Compound & Symmetry & measured & Theory & Result \\
\hline
MnRh$_2$Zn & P4/mmm, #123 & - & r²SCAN & worst-axis resistivity scaling figure of merit ρ$_0$ × λ 15.6 ×10⁻¹⁶ Ω m² \\
rock-salt TiC & Fm-3m & Poisson's ratio 0.19 (bulk value), longitudinal speed of sound 10.09 km/s (ceramic, 96% dense, pulse-echo ultrasonic), transverse speed of sound 6.1 km/s (ceramic, 96% dense, pulse-echo ultrasonic), Debye temperature 940 K (from elastic constants, per gram-atom basis, average or preferred value) & GGA-PBEsol & ν$_H$ 0.212; isotropic aggregate V$_P$ 10.18 km s⁻¹; polycrystalline shear wave velocity 6.157 km s⁻¹; elastic-constant Debye temperature T$_D$ 943.6 K \\
Y$_2$Te$_4$O$_{11}$ & C2/c, #15 & - & r²SCAN & one-dimensional rms displacement of Y atoms at 298 K 0.079 angstrom; one-dimensional rms displacement of Te atoms at 298 K 0.081 angstrom; one-dimensional rms displacement of O atoms at 298 K 0.101 angstrom \\
Tl$_4$YAc$_3$Te$_8$ & R$\bar{3}$m, #166 & - & r2SCAN+rVV10 & average atomic basin volume of thallium from Bader analysis 33.3 Å3; average atomic basin volume of yttrium from Bader analysis 17.4 Å3; average atomic basin volume of actinium from Bader analysis 27.5 Å3; average atomic basin volume of tellurium from Bader analysis 47.6 Å3 \\